With MACE-MPA-0 (machine-learned potential), we obtain for tetragonal CaRhSiN (P4/nmm) a unit-cell volume of 125.9 Å³ and a number of atoms in the cell of 8. With r²SCAN, we obtain for Mg3UN4 (I4/mmm) a unit-cell volume (16 atoms) of 182.6 Å³ and a volume per atom of 11.41 Å³. With PBEsol, we obtain for monoclinic Sc₂Mn₃ZnCd₃ (Cm) a unit-cell volume (Z = 2) of 286.3 Å³ and a volume per atom of 15.91 Å³. With PET-OMAD-S (machine-learned potential), we obtain for cubic LiAgTe (F4̄3m) a unit-cell volume of 276.8 Å³ and a number of atoms in the cell of 12. Calculations on rhombohedral CdHgTe₂ (R3m) with r²SCAN yield a unit-cell volume (hexagonal axes) of 424.5 Å³ and a number of formula units Z of 3. With PET-OMAD-S (machine-learned potential), we obtain for orthorhombic Lu₂Sc₂InGa₂N₇ (Imm2) a unit-cell volume of 319.3 Å³, a number of atoms in the cell of 28 and a volume per atom of 11.40 Å³. With rev-vdW-DF2, we obtain for tetragonal ZnPbS₂ (P4mm) a unit-cell volume of 90.29 Å³, a number of atoms in the cell of 4 and a volume per atom of 22.57 Å³. With SevenNet-0 (machine-learned potential), we obtain for h-TiAl₂ a unit-cell volume of 191.9 Å³ and a number of atoms in the cell of 12.